[r2SCAN+rVV10 shifted to the HSE06 gap] barium palladium telluride (BaPdTe) (I4₁md, No. 109): static refractive index n(0) = 3.15, high-frequency relative permittivity = 9.95, real refractive index (589 nm) = 3.96, zero-frequency electronic birefringence Δn(0) = 0.239, birefringence at 589 nm = 1.131, direct-transition absorption onset at α = 1 × 10⁴ cm⁻¹ = 1.21 eV
[r2SCAN meta-GGA] CaMg2(PO4)2 (P-3), at 600 K: v_median of heat-carrying phonons = 3.2 km/s